DFT results

| formula | method | remark | κ<sub>L</sub>(300 K) [W/mK] |
|---|---|---|---|
| amorphous Fe<sub>0.45</sub>Co<sub>0.28</sub>Al<sub>0.15</sub>Zr<sub>0.12</sub> alloy | r²SCAN | a learned potential made the glass; this method failed its lab check | 0.81 |